compound & symmetry & method & result \\
\hline
HfCu & P4/nmm & DFT (PBEsol) & unit cell volume 65.33 Å³; number of formula units Z 2; volume per atom 16.33 Å³ \\
orthorhombic Fr2GeAs2 & Ibam & PET-MAD-S 1.6 (machine-learned potential) & unit cell volume (20 atoms) 758.6 Å³ \\
IrCuZnSn & I-4m2 & r2SCAN+SOC & unit cell volume 119.8 Å³; number of atoms in the cell 8 \\
orthorhombic YIrGe2 & Cmcm & HSEsol & unit cell volume 302.2 Å³; number of formula units Z 4 \\
orthorhombic Al2W3O12 & Pbcn & optB86b-vdW & unit cell volume (Z = 4) 1053 Å³ \\
orthorhombic Na2SnAs2 & Ibam & PET-MAD-S 1.6 (machine-learned potential) & unit cell volume (20 atoms) 560.5 Å³; volume per atom 28.03 Å³ \\
monoclinic CrBeP4 & P2/m & DFT (r2SCAN) & unit cell volume 85.38 Å³; number of atoms in the cell 6 \\
GaN & - & PET-OMat-S (machine-learned potential) & unit cell volume (Z = 2) 47.02 Å³; volume per atom 11.76 Å³ \\
monoclinic AlNbO4 & C2/m & CHGNet 0.3.0 (machine-learned potential) & unit cell volume 293.5 Å³; number of atoms in the cell 24 \\
Ti4CuNi & P4/mmm & hybrid DFT (HSE06) & unit cell volume 89.17 Å³; number of formula units Z 1 \\
DyRuBeSi & P21/m & DFT (r2SCAN) & unit cell volume (8 atoms) 129.2 Å³ \\
rhombohedral Bi2Te3 & R-3c & r2SCAN+D4 & unit cell volume (hexagonal axes, Z = 6) 1137 Å³ \\
rhombohedral PbBi2TiO6 & R3 & MACE-MPA-0+D3(BJ) (machine-learned potential) & unit cell volume (hexagonal axes, 30 atoms) 453.9 Å³ \\
trigonal K2TiF6 & P-3m1 & r2SCAN+U & unit cell volume (Z = 1) 129.8 Å³ \\
LiCa2YO4 & Fmm2 & DFT (r2SCAN) & unit cell volume (32 atoms) 421.8 Å³ \\
monoclinic Sc2Cu2Be15 & C2/m & DFT (PBE) & unit cell volume (Z = 2) 374.7 Å³ \\